crystal; space group; system; theory; remark; result
orthorhombic lithium orthothiostannate; Pnma, no. 62; free carriers (electrons); HSE06 with spin–orbit coupling; -; "S (300 K, doping 1e+18 cm⁻³) -578 μV K⁻¹; S (300 K, doping 1e+19 cm⁻³) -385 μV K⁻¹; S (300 K, doping 1e+20 cm⁻³) -213 μV K⁻¹; S (300 K, doping 1e+21 cm⁻³) -59 μV K⁻¹"
AgGaP2S6; C2; holes; HSE06 with spin–orbit coupling; -; "S (300 K, doping 1e+18 cm⁻³) 565 μV K⁻¹; S (300 K, doping 1e+19 cm⁻³) 370 μV K⁻¹; S (300 K, doping 1e+20 cm⁻³) 196 μV K⁻¹; S (300 K, doping 1e+21 cm⁻³) 79 μV K⁻¹"
Ge4TeSe3; Pmn21; electrons; r²SCAN with spin–orbit coupling; The undoped crystal's own electrons and holes change the coefficient by 10 μV/K or more up to 10¹⁸ per cm³ at 600 K and up to 10¹⁹ at 900 K, and the second set's often at heavier doping and lower temperature too. Those values, of which some even have their sign reversed, hang on the gap, and on giving electrons and holes the same relaxation time. r2SCAN usually makes a gap too narrow. HSE06 gives these bands a gap of 0.81 eV; "S (300 K, doping 1e+18 cm⁻³) -468 μV K⁻¹; S (300 K, doping 1e+19 cm⁻³) -278 μV K⁻¹; S (300 K, doping 1e+20 cm⁻³) -127 μV K⁻¹; S (300 K, doping 1e+21 cm⁻³) -54 μV K⁻¹"
triclinic C12H12Br2CdN2O2; P-1, no. 2; hole-type charge carriers; HSE06 with spin–orbit coupling; The holes are so heavy that they may hop rather than move in bands, which the calculation assumes; "S (300 K, doping 1e+18 cm⁻³) 700 μV K⁻¹; S (300 K, doping 1e+19 cm⁻³) 502 μV K⁻¹; S (300 K, doping 1e+20 cm⁻³) 304 μV K⁻¹; S (300 K, doping 1e+21 cm⁻³) 113 μV K⁻¹"
rhombohedral zinc fluorotitanate; R-3, no. 148; free carriers (electrons); HSE06 with spin–orbit coupling; The electrons are so heavy that they may hop rather than move in bands, which the calculation assumes; "S (300 K, doping 1e+18 cm⁻³) -845 μV K⁻¹; S (300 K, doping 1e+19 cm⁻³) -646 μV K⁻¹; S (300 K, doping 1e+20 cm⁻³) -448 μV K⁻¹; S (300 K, doping 1e+21 cm⁻³) -250 μV K⁻¹"
orthorhombic BaLaAuSe2S; Cmcm, no. 63; hole-type charge carriers; HSE06 with spin–orbit coupling; -; "S (300 K, doping 1e+18 cm⁻³) 431 μV K⁻¹; S (300 K, doping 1e+19 cm⁻³) 242 μV K⁻¹; S (300 K, doping 1e+20 cm⁻³) 107 μV K⁻¹; S (300 K, doping 1e+21 cm⁻³) 55 μV K⁻¹"
orthorhombic Ca5Te4Se; Immm, no. 71; hole-type charge carriers; r²SCAN with spin–orbit coupling; -; "S (300 K, doping 1e+18 cm⁻³) 398 μV K⁻¹; S (300 K, doping 1e+19 cm⁻³) 216 μV K⁻¹; S (300 K, doping 1e+20 cm⁻³) 95 μV K⁻¹; S (300 K, doping 1e+21 cm⁻³) 22 μV K⁻¹"
beta-BIBO; P2_1/c, no. 14; free carriers (electrons); r²SCAN with spin–orbit coupling; The electrons are so heavy that they may hop rather than move in bands, which the calculation assumes; "S (300 K, doping 1e+18 cm⁻³) -754 μV K⁻¹; S (300 K, doping 1e+19 cm⁻³) -555 μV K⁻¹; S (300 K, doping 1e+20 cm⁻³) -357 μV K⁻¹; S (300 K, doping 1e+21 cm⁻³) -156 μV K⁻¹"
monoclinic potassium trithiotellurite; P2_1/c, no. 14; free carriers (electrons); r²SCAN with spin–orbit coupling; -; "S (300 K, doping 1e+18 cm⁻³) -625 μV K⁻¹; S (300 K, doping 1e+19 cm⁻³) -427 μV K⁻¹; S (300 K, doping 1e+20 cm⁻³) -228 μV K⁻¹; S (300 K, doping 1e+21 cm⁻³) -29 μV K⁻¹"
monoclinic In6Se7; P2_1/m, no. 11; free carriers (electrons); r²SCAN with spin–orbit coupling; The undoped crystal's own electrons and holes change the coefficient by 10 μV/K or more up to 10¹⁸ per cm³ at 300 K, up to 10¹⁹ at 600 K and up to 10²⁰ at 900 K, and the second set's often at heavier doping and lower temperature too. Those values hang on the gap, and on giving electrons and holes the same relaxation time. r2SCAN usually makes a gap too narrow. HSE06 gives these bands a gap of 0.30 eV; "S (300 K, doping 1e+18 cm⁻³) -96 μV K⁻¹; S (300 K, doping 1e+19 cm⁻³) -152 μV K⁻¹; S (300 K, doping 1e+20 cm⁻³) -80 μV K⁻¹; S (300 K, doping 1e+21 cm⁻³) -25 μV K⁻¹"
tetragonal La2GeMoO8; I-4, no. 82; hole-type charge carriers; r²SCAN with spin–orbit coupling; The holes are so heavy that they may hop rather than move in bands, which the calculation assumes; "S (300 K, doping 1e+18 cm⁻³) 782 μV K⁻¹; S (300 K, doping 1e+19 cm⁻³) 583 μV K⁻¹; S (300 K, doping 1e+20 cm⁻³) 385 μV K⁻¹; S (300 K, doping 1e+21 cm⁻³) 190 μV K⁻¹"
trigonal InGeTe3; P-31m, no. 162; hole-type charge carriers; r²SCAN with spin–orbit coupling; The undoped crystal's own electrons and holes change the coefficient by 10 μV/K or more up to 10¹⁸ per cm³ at 600 K and up to 10¹⁹ at 900 K, and the second set's often at heavier doping and lower temperature too. Those values, of which some even have their sign reversed, hang on the gap, and on giving electrons and holes the same relaxation time. r2SCAN usually makes a gap too narrow. HSE06 gives these bands a gap of 0.78 eV; "S (300 K, doping 1e+18 cm⁻³) 362 μV K⁻¹; S (300 K, doping 1e+19 cm⁻³) 182 μV K⁻¹; S (300 K, doping 1e+20 cm⁻³) 104 μV K⁻¹; S (300 K, doping 1e+21 cm⁻³) 64 μV K⁻¹"
tetragonal Rb2HgSnTe4; I-42m, no. 121; hole-type charge carriers; HSE06 with spin–orbit coupling; -; "S (300 K, doping 1e+18 cm⁻³) 513 μV K⁻¹; S (300 K, doping 1e+19 cm⁻³) 322 μV K⁻¹; S (300 K, doping 1e+20 cm⁻³) 165 μV K⁻¹; S (300 K, doping 1e+21 cm⁻³) 48 μV K⁻¹"
monoclinic SrTe2F10; C2/c, no. 15; free carriers (electrons); r²SCAN with spin–orbit coupling; -; "S (300 K, doping 1e+18 cm⁻³) -596 μV K⁻¹; S (300 K, doping 1e+19 cm⁻³) -398 μV K⁻¹; S (300 K, doping 1e+20 cm⁻³) -206 μV K⁻¹; S (300 K, doping 1e+21 cm⁻³) -47 μV K⁻¹"
rhombohedral Sr3AgSbO6; R-3c, no. 167; free carriers (electrons); r²SCAN with spin–orbit coupling; -; "S (300 K, doping 1e+18 cm⁻³) -372 μV K⁻¹; S (300 K, doping 1e+19 cm⁻³) -184 μV K⁻¹; S (300 K, doping 1e+20 cm⁻³) -55 μV K⁻¹"
monoclinic SrHf(AsO4)2; C2/m, no. 12; hole-type charge carriers; HSE06 with spin–orbit coupling; -; "S (300 K, doping 1e+18 cm⁻³) 749 μV K⁻¹; S (300 K, doping 1e+19 cm⁻³) 550 μV K⁻¹; S (300 K, doping 1e+20 cm⁻³) 353 μV K⁻¹; S (300 K, doping 1e+21 cm⁻³) 159 μV K⁻¹"
Mo3Te2S4; P3m1; holes; r²SCAN with spin–orbit coupling; The undoped crystal's own electrons and holes change the coefficient by 10 μV/K or more up to 10²⁰ per cm³ at 300 K, up to 10²¹ at 600 K and up to 10²¹ at 900 K, and the second set's often at heavier doping and lower temperature too. Those values, of which some even have their sign reversed, hang on the overlap, and on giving electrons and holes the same relaxation time. r2SCAN can close a real gap. HSE06 gives these bands no gap; "S (300 K, doping 1e+18 cm⁻³) 11 μV K⁻¹; S (300 K, doping 1e+19 cm⁻³) 12 μV K⁻¹; S (300 K, doping 1e+20 cm⁻³) 22 μV K⁻¹; S (300 K, doping 1e+21 cm⁻³) 20 μV K⁻¹"
hexagonal CaZnPb; P6_3mc, no. 186; hole-type charge carriers; r²SCAN with spin–orbit coupling; The undoped crystal's own electrons and holes change the coefficient by 10 μV/K or more up to 10²⁰ per cm³ at 300 K, up to 10²⁰ at 600 K and up to 10²¹ at 900 K, and the second set's often at heavier doping and lower temperature too. Those values, of which some even have their sign reversed, hang on the overlap, and on giving electrons and holes the same relaxation time. r2SCAN can close a real gap. HSE06 gives these bands no gap; "S (300 K, doping 1e+18 cm⁻³) -30 μV K⁻¹; S (300 K, doping 1e+19 cm⁻³) -30 μV K⁻¹; S (300 K, doping 1e+20 cm⁻³) -29 μV K⁻¹; S (300 K, doping 1e+21 cm⁻³) 16 μV K⁻¹"
monoclinic MgAlO(PO4); P2_1/c, no. 14; free carriers (electrons); r²SCAN with spin–orbit coupling; -; "S (300 K, doping 1e+18 cm⁻³) -403 μV K⁻¹; S (300 K, doping 1e+19 cm⁻³) -212 μV K⁻¹; S (300 K, doping 1e+20 cm⁻³) -67 μV K⁻¹"
rhombohedral Cd5TeS4; R3m, no. 160; free carriers (electrons); HSE06 with spin–orbit coupling; -; "S (300 K, doping 1e+18 cm⁻³) -252 μV K⁻¹; S (300 K, doping 1e+19 cm⁻³) -95 μV K⁻¹; S (300 K, doping 1e+20 cm⁻³) -26 μV K⁻¹"
monoclinic InGa7N8; Cm, no. 8; free carriers (electrons); HSE06 with spin–orbit coupling; -; "S (300 K, doping 1e+18 cm⁻³) -280 μV K⁻¹; S (300 K, doping 1e+19 cm⁻³) -111 μV K⁻¹; S (300 K, doping 1e+20 cm⁻³) -29 μV K⁻¹"
LaInF6; Fm-3m; electrons; r²SCAN with spin–orbit coupling; -; "S (300 K, doping 1e+18 cm⁻³) -463 μV K⁻¹; S (300 K, doping 1e+19 cm⁻³) -268 μV K⁻¹; S (300 K, doping 1e+20 cm⁻³) -102 μV K⁻¹; S (300 K, doping 1e+21 cm⁻³) -18 μV K⁻¹"
monoclinic BeSnAsP; Cc, no. 9; free carriers (electrons); HSE06 with spin–orbit coupling; -; "S (300 K, doping 1e+18 cm⁻³) -459 μV K⁻¹; S (300 K, doping 1e+19 cm⁻³) -265 μV K⁻¹; S (300 K, doping 1e+20 cm⁻³) -99 μV K⁻¹; S (300 K, doping 1e+21 cm⁻³) -42 μV K⁻¹"
rhombohedral magnesium hafnate; R3c, no. 161; free carriers (electrons); r²SCAN with spin–orbit coupling; -; "S (300 K, doping 1e+18 cm⁻³) -757 μV K⁻¹; S (300 K, doping 1e+19 cm⁻³) -559 μV K⁻¹; S (300 K, doping 1e+20 cm⁻³) -363 μV K⁻¹; S (300 K, doping 1e+21 cm⁻³) -178 μV K⁻¹"